{"formula": "Zr3TaC2N2", "sg": "R-3m", "xc": "r²SCAN", "shear modulus [GPa]": 184, "Young's modulus [GPa]": 449, "Poisson ratio": 0.22, "density [g/cm³]": 8.74, "hydrostatic bulk modulus [GPa]": 271, "universal anisotropy index": 0.16}